{"formula": "Hf2Ir2Co2InPb", "sg": "P-4m2", "xc": "TPSS", "unit-cell volume [Å³]": 132.5, "number of formula units Z": 1, "volume per atom [Å³]": 16.57}
{"formula": "ZnIn2TiO6", "sg": "R3", "xc": "r²SCAN", "unit cell volume (hexagonal axes) [Å³]": 346.9, "number of formula units Z": 3}
{"formula": "WOs", "sg": "Pm-3m", "xc": "PBE", "volume of the conventional unit cell [Å³]": 30.84, "number of formula units Z": 1}
{"formula": "MnVSe4", "sg": "P2/m", "xc": "r²SCAN+rVV10", "volume of the conventional unit cell [Å³]": 124.7, "number of formula units Z": 1}